Q: What does r2SCAN give for NbIr4 in I4/m?
A: The electronic DOS in a window of about ±0.2 eV centered on the Fermi energy is 0.766 states/eV per atom.

Q: What does dielectric-dependent PBE0 give for the Si–a-Al0.5B0.5O0.6N0.6 interface (remark: a learned potential made the glass; this method failed its lab check)?
A: The computed gate dielectric bandgap is 5.808 eV.

Task: estimate the r2SCAN result for TiMnRhSi in F-43m.
Answer: single-crystal elastic constant C11 434 GPa, single-crystal elastic constant C12 143 GPa and single-crystal elastic constant C44 126 GPa

Q: What does DD-RSH-CAM give for yttrium at the strontium position in strontium nitrate in Pa-3?
A: The (+1/0) donor level above the valence band is 6.04 eV, the (+1/0) donor level below the conduction band is 3.22 eV, the (0/-1) acceptor level above the valence band is 7.66 eV and the (0/-1) acceptor level below the conduction band is 1.61 eV.

Q: What does r2SCAN give for V2Pd9Al in P4/mmm?
A: The density of states at the Fermi energy is 0.58 per eV per atom.

Task: estimate the r2SCAN result for the 99Ru Mössbauer parameters of Ru2AlGe in Fm-3m.
Answer: Ru Mössbauer isomer shift with respect to ruthenium metal -0.54 mm/s and quadrupole coupling eQV_zz at the Ru site 0.00 mm/s

Q: What does r2SCAN give for Y7Si3 in P63mc?
A: The density ρ is 4.34 g/cm3, the atomisation energy per atom is 4.89 eV per atom and the density of states at the Fermi level is 0.645 per eV per atom.

Q: What does r2SCAN give for MgCuGa2 in Cmcm (remark: metallic, and in good metals electrons carry most of the heat)?
A: The ratio of bulk to shear moduli (K/G) is 1.86, the longitudinal speed of sound is 4.95 km/s, the shear wave velocity is 2.77 km/s, the average acoustic velocity is 3.08 km/s, the Debye temp. is 365 K and the minimum lattice contribution to the thermal conductivity is 0.92 W/(m K).